Compound	Symmetry	Method	Nearest-neighbour U–N distance [Å]	Nearest-neighbour Tm–N distance [Å]	Nearest-neighbour Ca–N distance [Å]
Ca3N6Tm2U	#12	r2SCAN	2.21	2.38	2.50